Formula & Space group & Functional & Calculated bandgap E_g for a single spin orientation [eV] \\
\hline
trigonal BaEuCu2Sb2 (barium europium copper antimonide) & P-3m1 & HSE & 0.35 \\